DFT results

* BiNiReO6 (P-1): r²SCAN+U maximum local magnetic moment 1.65 μ_B, magnetisation μ0M 0.00 T, energy advantage of parallel spin alignment over the best alternative arrangement -5.3 meV per magnetic atom